Calculated properties

crystal  space group  case  method  elastic modulus C33 [GPa]  elastic modulus C44 [GPa]  Poisson's ratio (Hill)  v_L (polycrystal) [km s⁻¹]  v_t (polycrystal) [km s⁻¹]  Debye temperature from elastic constants [K]
CaInBr₃ (calcium indium bromide)  R3m  on the lattice of CaInCl3  HSE06  38.26  19.92  0.363  3.425  1.587  167.2
BeScAlSe4  I-4  -  PBEsol  46.85  22.06  0.345  3.859  1.875  217.5
WIr4Ag3  I4/mmm  -  r2SCAN  277.0  95.21  0.331  4.427  2.227  298.8
Nb₄Co₃ intermetallic  P6/mmm  -  r2SCAN  426.6  82.02  0.279  6.420  3.552  484.2